Calculated properties

Formula	Space group	Method	Electrons' deformation potential [eV]
rhombohedral Sc$_{3}$GaO$_{6}$	No. 148	strained cells' levels (r²SCAN, without spin-orbit coupling)	1.6